Simulation summary

crystal & symmetry & system & method & remark & result \\
\hline
Np2MnIr3 & R-3m, No. 166 & - & r2SCAN & - & site-resolved magnetic moment (Np) 3.61 μ_B; site-resolved magnetic moment (Mn) -3.46 μ_B; site-resolved magnetic moment (Ir) -0.21 μ_B \\
ordered Cd0.8Zn0.2S0.2Te0.8 & Cm, No. 8 & - & PBEsol & - & harmonic mean of the directional hole effective masses 0.147 m₀ \\
PdCuIn4 & I422, No. 97 & - & PBEsol & - & min. optical phonon freq. at Γ (imag. as negative) 75.59 cm-1; phonon-induced electrical resistivity parallel to the basal plane at 300 K 9.593 μΩ cm; phonon-limited resistivity along the c axis at 300 K 11.28 μΩ cm; electron-phonon coupling parameter 0.503; mean free path of electrons at 300 K 10.35 nm \\
FrYSe2 & R-3m & +1.6% uniaxial strain along [11-20] & r2SCAN & - & min. optical phonon freq. at Γ (imag. as negative) 46.88 cm-1 \\
ZrN2O6F2 & P-3m1, No. 164 & - & r2SCAN+D3(BJ) & - & average electron effective mass 0.86 m₀ \\
Os5Si4 & R-3m, No. 166 & - & r2SCAN & - & V/N 13.6 Å³ per atom \\
Ca2TlIO6 & R3, No. 146 & - & HSE06 & doubtful & harmonic mean of the directional hole effective masses 3.634 m₀ \\
4H-zinc sulfide & - & Zn on the S site (Zn_S), at (0, 0, 0.19), Wyckoff 2a & HSE06 & further charges may be stable & charge-state transition level (+2/+1) referenced to the VBM 1.90 eV; charge-state transition level (+2/+1) under the CBM 1.50 eV; charge-state transition level (+1/0) referenced to the VBM 2.10 eV; charge-state transition level (+1/0) under the CBM 1.30 eV; charge-state transition level (0/-1) referenced to the VBM 2.90 eV; charge-state transition level (0/-1) under the CBM 0.50 eV \\
niobium diboride & P63/mmc, No. 194 & - & HSE06 & - & min. optical phonon freq. at Γ (imag. as negative) 122.9 cm-1 \\
Ba3Mg & P4/mmm, No. 123 & - & r2SCAN & - & unscreened Drude plasma frequency ħω_p 2.59 eV; minimum unscreened plasma energy over polarizations 2.11 eV; lowest plasmon excitation energy 7.04 eV; −Re(ε)/Im(ε) at a wavelength of 633 nm 0.59; total solar absorptance of an opaque surface 46 %; daylight transmission at 10 nm thickness 50 % \\
FrCl8 & C2/m, No. 12 & - & r2SCAN+rVV10 & - & shortest Cl–Cl bond length 2.04 Å; Fr–Cl nearest-neighbor distance 3.42 Å \\
RbCdAuS2 & Pcca, No. 54 & - & r2SCAN+rVV10 shifted to the HSE06 gap & - & long-wavelength index of refraction 2.24; clamped-ion dielectric permittivity ε(∞) 5.00; n(589 nm) 2.34; double refraction at long wavelengths 0.037; 589 nm birefringence 0.036; Abbe value 15 \\
Ti4TaRu3Cu2 & Cm, No. 8 & - & HISS & - & electronic density of states near the Fermi level (within about 0.4 eV) 0.392 states/eV per atom \\
LaYS2F2 & P4mm, No. 99 & holes & HSE06 + spin-orbit coupling & - & S (900 K, doping 1e+18 cm⁻³) 728 μV/K; S (900 K, doping 1e+19 cm⁻³) 530 μV/K; S (900 K, doping 1e+20 cm⁻³) 338 μV/K; S (900 K, doping 1e+21 cm⁻³) 171 μV/K \\
thortveitite-type calcium pyroarsenate & - & - & r2SCAN & has imaginary modes; without LO-TO splitting & highest Γ-point phonon frequency 933 cm-1 \\
Sr5Ga2As6 & Pbam, No. 55 & - & r2SCAN+rVV10 shifted to the HSE06 gap & - & theoretical absorption threshold measured from the band-gap energy 0.66 eV; direct-transition absorption onset at α = 10 × 10⁴ cm⁻¹ 2.03 eV; linear absorption coefficient (direct transitions, 589 nm) 14 per μm; photovoltaic efficiency limit of a 0.5 μm film from direct optical transitions 11.5 % \\